{"formula": "SiAs4Se8", "sg": "#216", "case": "Si_i defect, in the growth that favours it most", "xc": "r2SCAN+rVV10 with HSE06 band edges", "remark": "further charges may be stable", "formation energy with Fermi level in mid gap [eV]": 2.29}
{"formula": "silver zinc indium telluride AgZn2InTe4", "sg": "#121", "case": "Sr_Ag defect, in the growth that favours it most", "xc": "r2SCAN+rVV10 with HSE06 band edges", "formation energy with Fermi level in mid gap [eV]": 1.86}
{"formula": "beta-RbSmMo2O8", "case": "H_i defect, in the growth that favours it most", "xc": "r2SCAN with HSE06 band edges", "formation energy with Fermi level in mid gap [eV]": 0.42}
{"formula": "HgGa4Sb4Te", "sg": "#160", "case": "Li_Hg defect, in the growth that favours it most", "xc": "r2SCAN+rVV10 with HSE06 band edges", "formation energy with Fermi level in mid gap [eV]": 0.30}
{"formula": "ternary skutterudite Ge3Ir2S3", "sg": "R-3", "case": "Br on S's site, site 18f at 0.03 0.19 0.83, in the growth that favours it most", "xc": "r2SCAN with HSE06 band edges", "formation energy with Fermi level in mid gap [eV]": 1.96}
{"formula": "barium strontium oxide BaSr2O3", "sg": "#164", "case": "Ni_Sr defect, in the growth that favours it most", "xc": "r2SCAN with HSE06 band edges", "formation energy with Fermi level in mid gap [eV]": 1.85}
{"formula": "Cd5OS4", "sg": "#119", "case": "Li_Cd defect, site 4e at 0 0 0.22, in the growth that favours it most", "xc": "r2SCAN with HSE06 band edges", "remark": "further charges may be stable", "formation energy with Fermi level in mid gap [eV]": 1.55}
{"formula": "mohite (Cu2SnS3)", "case": "H_i defect, in the growth that favours it most", "xc": "r2SCAN with HSE06 band edges", "remark": "further charges may be stable", "formation energy with Fermi level in mid gap [eV]": 1.29}
{"formula": "rhombohedral BiI3", "sg": "#148", "case": "Pb_Bi defect, in equilibrium with the phases into which the crystal would decompose", "xc": "r2SCAN+rVV10 with HSE06 band edges", "formation energy with Fermi level in mid gap [eV]": 0.48}
{"formula": "copper magnesium gallium sulfide CuMg2GaS4", "sg": "#121", "case": "Zn_Ga defect, in the growth that favours it most", "xc": "r2SCAN with HSE06 band edges", "remark": "further charges may be stable", "formation energy with Fermi level in mid gap [eV]": 0.15}
{"formula": "KBaYSi2O7", "sg": "P21/c", "case": "Ba vacancy, in the growth that favours it most", "xc": "r2SCAN with HSE06 band edges", "remark": "further charges may be stable", "formation energy with Fermi level in mid gap [eV]": -0.19}
{"formula": "ordered InAs0.75P0.25", "sg": "#25", "case": "P_In defect, site 1a at 0 0 0, in the growth that favours it most", "xc": "r2SCAN+rVV10 with HSE06 band edges", "remark": "further charges may be stable", "formation energy with Fermi level in mid gap [eV]": 1.26}